aluminium telluride (Al2Te3) [Cc] | r2SCAN+rVV10 | formation energy -0.5 eV/atom [observed: Al2Te3 (phase not stated): formation enthalpy = -78 kcal/mol (298 K, combustion microbomb calorimetry)]
Ta3S4 [P63/m] | DFT (r2SCAN) | formation energy -1.1 eV/atom
In2GaAl3P6 [P3m1] | DFT (PBEsol) | formation energy -0.4 eV/atom
V2Cl3Br3 [P-62m] | DFT-LDA (remark: doubtful: it includes the strain energy of another functional's geometry) | formation energy -1.4 eV/atom
MnPd2Co2 [I4mm] | hybrid DFT (HSE06) (remark: doubtful: it includes the strain energy of another functional's geometry) | formation energy -0.2 eV/atom
Zn2K2RbCsO4 [Amm2] | DFT-LDA | formation energy -1.4 eV/atom
scandium sesquiselenide (Sc2Se3) [R-3c] | MS2 (remark: doubtful: it includes the strain energy of another functional's geometry) | formation energy -1.8 eV/atom
RuTi2Zr2 [R-3m] | MACE-MPA-0 (machine-learned potential) | formation energy -0.3 eV/atom
half-Heusler CoZrSb [F-43m] | DFT (r2SCAN) | formation energy -0.8 eV/atom
Al3CuN2S2 [P-4m2] | DFT (PBEsol) | formation energy -1.0 eV/atom
HfZrO4 [P4/nbm] | DFT (r2SCAN) | formation energy -3.7 eV/atom
Ga2Ru2BaB [P4/mmm] | DFT (r2SCAN) | formation energy -0.5 eV/atom
Sb3AlN3P [P3m1] | DFT (PBEsol) | formation energy 0.2 eV/atom
ordered Mo0.375W0.625 [Pmm2] | r2SCAN+SOC | formation energy 0.1 eV/atom
ZnMoTa2 [P4/mmm] | DFT (PBEsol) | formation energy -0.1 eV/atom
BiSnAu2 [R-3m] | DFT (r2SCAN) | formation energy 0.0 eV/atom